First-principles data

Compound & Space group & Method & Unit cell volume (8 atoms) [Å³] \\
\hline
B4NP2Sb & Pm & r²SCAN & 93.78 \\